We ran DFT-PBEsol on orthorhombic Mg2LaYSc2Pt4 [C222] and found that its bulk modulus B0 is 101 GPa.